First-principles data

Task: estimate the r2SCAN meta-GGA result for YSH (space group P-6m2) (under biaxial strain of +0.8% in the (11-20) plane).
Answer: ε<sub>zz</sub> (z normal to the (11-20) plane) -0.345 %

Q: What does HSE06 hybrid DFT give for PdCsO<sub>6</sub>Br (space group P312) (under biaxial strain of +1.5% in the (11-20) plane)?
A: The ε<sub>zz</sub> (z normal to the (11-20) plane) is -0.807 %.